Simulation summary

According to r2SCAN+SOC, ZnInPTe [R3m] has a volume of the conventional unit cell (hexagonal axes, 12 atoms) of 325.0 Å³.
According to DFT-PBEsol, MgHf4Zn5 [P4/mmm] has a unit-cell volume of 172.4 Å³ and a number of atoms in the cell of 10.
At the DFT-r2SCAN level, Hf3Sc5In [Imm2] shows a cell volume V (18 atoms) of 415.9 Å³ and a volume per atom of 23.11 Å³.
At the PBE+U level, Cs4CdNi3F12 [R-3m] shows a unit cell volume (hexagonal axes, 60 atoms) of 1046 Å³ and a volume per atom of 17.44 Å³.
At the DFT-PBE level, TiCo2Ni [R-3m] shows a cell volume (hexagonal axes) of 420.5 Å³, a number of atoms in the cell of 36 and a volume per atom of 11.68 Å³.
According to SevenNet-0 (machine-learned potential), TiO2-II [Pbcn] has a cell volume of 126.0 Å³, a number of formula units Z of 4 and a volume per atom of 10.50 Å³.
At the DFT-HSE06 level, ZrRuFeSi [Imm2] shows a unit cell volume (8 atoms) of 110.1 Å³.
At the GFN1-xTB (tight binding) level, Pb4TeSe3 [Pm-3m] shows a unit cell volume (8 atoms) of 217.5 Å³ and a volume per atom of 27.19 Å³.
At the DFT-r2SCAN level, Ti2CuAl3 [P6_3/mmc] (remark: doubtful) shows a cell volume V (Z = 2) of 181.1 Å³ and a volume per atom of 15.09 Å³.
According to r2SCAN+rVV10, MgSb2Te4 [R-3m] has a volume of the unit cell (hexagonal axes) of 662.6 Å³, a number of atoms in the cell of 21 and a volume per atom of 31.55 Å³.
At the DFT-HSE06 level, Cs2MgFeH6 [P-3m1] shows a unit-cell volume of 165.0 Å³ and a number of atoms in the cell of 10.
At the HISS+SOC level, Ge4SnC3 [P3m1] shows a unit cell volume of 122.4 Å³ and a number of atoms in the cell of 8.
At the DFT-PBEsol level, TiMnIrGe [F-43m] shows a cell volume V (16 atoms) of 209.6 Å³.
At the r2SCAN+rVV10 level, C7H4Cl5FOTi [P21/c] shows a unit cell volume of 1152 Å³ and a number of atoms in the cell of 76.
At the SevenNet-0 (machine-learned potential) level, Sc2PbZrO6 [R3] shows a conventional cell volume (hexagonal axes) of 403.1 Å³ and a number of formula units Z of 3.
At the DFT-r2SCAN level, Ca3Al2GaSi2TaO14 [C2] shows a cell volume (46 atoms) of 553.5 Å³.